Computed values

Formula	Space group	Functional	Valence-band spin splitting Δ_v [meV]	Conduction-band spin splitting [meV]
Rb2LaGaO4	I-4	r2SCAN + SOC	52	0.00